Simulation summary

Compound, Space group, System, Method, Remark, Energy of formation [eV/atom], experiment
Rh3ZnIn3, R-3m, -, r2SCAN, -, -0.46, -
In4GaPAs4, "Imm2, no. 44", -, r2SCAN, -, -0.38, -
MnV(P2O7)2, "P1, no. 1", -, r2SCAN+U, -, -2.34, -
Ti8O13, "C2/m, no. 12", no spin, r2SCAN, -, -3.21, -
CsRbTe2, "Pmc21, no. 26", -, r2SCAN, -, -1.05, -
Zn2SiO4 phase IV, -, -, r2SCAN, -, -2.22, Zn2SiO4 (R-3): formation enthalpy = -2.4233 eV/atom (298 K)
YAB (YAl3(BO3)4), "R32, no. 155", -, r2SCAN, -, -3.08, -
SnSi3C2Ge2, P3m1, -, MACE-MPA-0 (machine-learned potential), -, 0.38, -
NbCoRhIr, "Pmmm, no. 47", -, r2SCAN, -, -0.43, -
Pd5Au4Bi, P4/mmm, -, r2SCAN, -, -0.11, -
AgCuAl2S4, "I-4, no. 82", -, r2SCAN, -, -0.93, -
La5BiTe4, "I4/mmm, no. 139", -, r2SCAN+rVV10, -, -1.74, -
VRuCoAg, "Pmmm, no. 47", -, r2SCAN, doubtful, 0.18, -
IrCu6, "R-3m, no. 166", -, MACE-MPA-0 (machine-learned potential), -, 0.11, -
La8NTe3S3, "R-3m, no. 166", -, r2SCAN+rVV10, -, -1.87, -
MoHfTaC3, "Imm2, no. 44", -, PET-OMAD-S (machine-learned potential), -, -0.56, -
Sc5RuAu4, P4/mmm, -, r2SCAN, -, -0.83, -
CaZnBi, "I4/mmm, no. 139", -, PET-OMAD-S (machine-learned potential), -, -0.41, -
Ag2ZnAl, "Pmm2, no. 25", -, r2SCAN, -, -0.02, -
L12 CrPt3, -, -, "r2SCAN+rVV10, corrected for spin-orbit coupling", -, -0.32, -
KMnRhCl6, P312, -, r2SCAN+U+rVV10, -, -1.41, -
HgSbAs, C2/m, -, rev-vdW-DF2, -, 0.11, -
BaGa2TiO6, "P-31m, no. 162", -, r2SCAN, -, -2.60, -
BaMnAl6, "P4/mmm, no. 123", -, MACE-MPA-0 (machine-learned potential), -, -0.14, -
NpAl2Ge, "P4/mmm, no. 123", -, r2SCAN, -, -0.37, -
NiAu4Ag, P4/mmm, -, LDA, doubtful: it includes the strain energy of another functional's geometry, 0.03, -
Tl2CuTaTe4, "C2/c, no. 15", -, r2SCAN+rVV10, -, -0.30, -
HgMnTe2, "P3m1, no. 156", -, PBEsol, not the ground state, -0.01, -
Sc3Co7Zn2, "R-3m, no. 166", -, r2SCAN, -, -0.22, -
CdAl4As4S, "R3m, no. 160", -, r2SCAN, -, -0.68, -
BaFe2IrO6(O2), "P-1, no. 2", -, r2SCAN, -, -1.40, -
GeSi3C3Sn, "Amm2, no. 38", -, r2SCAN, -, 0.22, -